Simulation summary

Calculations on LiBeAlF₆ (space group P1, triclinic) with r2SCAN, of the electrons alone, at long wavelengths yield a refractive index of 1.322 and a double refraction of 0.011.